According to HSE06, SrCO3 (space group R3m) has a lowest optical-branch frequency at the BZ center (negative for an imaginary mode) of 86.42 cm⁻¹. According to r²SCAN+rVV10, Nb2VS6 (space group C2/m) has a D_calc of 3.98 g cm⁻³. At the OFR2 level, B2 CoGa (space group Pm-3m) shows a calculated bandgap energy of 0.00 eV. According to r2SCAN, Ni3Pt4Cu (space group P4/mmm) (remark: doubtful) has a lowest optical-branch frequency at the BZ center (negative for an imaginary mode) of 54.56 cm⁻¹. At the r²SCAN+rVV10 level, AgTeS (space group P1) (remark: without LO-TO splitting) shows a top zone-centre optical mode of 270 cm⁻¹. At the r2SCAN level, Ti4AuGaC2 (space group P-6m2) (remark: doubtful: the average over energy may be far from the value at the Fermi level itself, and can even change the other way) shows an average DOS within approximately ±0.2 eV of the Fermi level of 0.609 states/eV per atom. According to r2SCAN, Li7OF5 (space group Cmcm) has a calculated smallest direct gap of 5.16 eV. At the r2SCAN level, the (010) surface of Mn5Si (space group Cmmm) (ending in 2 Mn over 2 Mn and Mn) shows a WF of 4.23 eV. At the r2SCAN level, Zr4Co2In4Pb (space group P2/m) shows an incompressibility of 97 GPa. At the MACE-MPA-0 (machine-learned potential) level, ScSbSe (space group P4/nmm) (+4.5% uniaxial strain along [001]) shows a lowest optical-branch frequency at the BZ center (negative for an imaginary mode) of 51.71 cm⁻¹. According to r²SCAN+rVV10, a film of Fd-3m MgAl2O4 (100) on Pm-3m PbTiO3 (100) has a shortest film–substrate distance of 1.77 Å. At the r²SCAN with HSE06 band edges level, magnesium substituting for gallium in orthorhombic LaGaO3 shows a (0/-) thermodynamic transition level above the valence band edge of 0.66 eV and a (0/-) thermodynamic transition level below the conduction band edge of 4.75 eV. According to r2SCAN, VNi9Al2 (space group P4/mmm) has an electric field gradient V_zz at V of 0.83 ×10²¹ V/m², a quadrupole asymmetry parameter for vanadium of 0.00, a size of the V NMR quadrupolar coupling C_Q of 1.05 MHz, a V NQR frequency ν_NQR (highest line) of 0.224 MHz and an electric field gradient V_zz at Al of 0.04 ×10²¹ V/m². At the r²SCAN+rVV10 level, brannerite-type MgV2O6 shows an elastic tensor component C11 of 122 GPa, an elastic tensor component C12 of 42.3 GPa, an elastic tensor component C13 of 14.8 GPa, an elastic tensor component C22 of 215 GPa, an elastic tensor component C23 of 46.5 GPa and an elastic tensor component C33 of 33.7 GPa. According to r2SCAN, TiVIrAl (space group F-43m) has an average volume of titanium atoms by Bader partitioning of 9.6 Å^3, an average volume of vanadium atoms by Bader partitioning of 12.3 Å^3, an average volume of iridium atoms by Bader partitioning of 29.1 Å^3 and an average volume of aluminum atoms by Bader partitioning of 7.1 Å^3. At the r²SCAN+rVV10 level, Fd-3m C(111) on Fm-3m TiC(100) (remark: this method missed its lab check) shows a film's static dielectric constant along the surface normal of 5.88.